Simulation summary

CsLiLaRuO6 (F-43m) by SCAN+rVV10 -> E_form -1.83 eV/atom
VWMo6 (Cmmm) by r2SCAN -> N(E_F) with SOC 0.47 per eV per atom
AgNb3O8 (Ibam), interstitial H by r²SCAN with HSE06 band edges (remark: further charges may be stable) -> number of unpaired electrons (q = +1) 0.00, number of unpaired electrons (q = 0) 1
MoRu5 (Cm) by r2SCAN -> distance between the nearest molybdenum and ruthenium atoms 2.64 angstrom, shortest Ru–Ru bond length 2.64 angstrom
SrEuAg2Sb2 (P-3m1) by r²SCAN+rVV10 -> avg. Bader vol. (Sr) 20.2 Å3, avg. Bader vol. (Eu) 21.2 Å3, avg. Bader vol. (Ag) 24.8 Å3, avg. Bader vol. (Sb) 36.3 Å3
Sr5Sb3F (I4/mcm), holes by HSE06 + SOC -> maximum S²σ/τ at 600 K for abs(S) ≥ 100 μV/K 9.1 ×10¹⁰ W/(m K² s)
Ge2O6Zr (P-31m) by r2SCAN -> volume 10.4 Å^3/atom
Co3Fe5Ni2 (P2/m) by PBEsol+DMFT at 600 K with a fixed double counting -> share of the density of states projected onto magnetic ions at the poorer gap edge in dynamical mean-field theory (0 if there is no gap or a wide band sets it) 0.00 %, DMFT lasting moment m averaged over the Fe sites 2.37 μ_B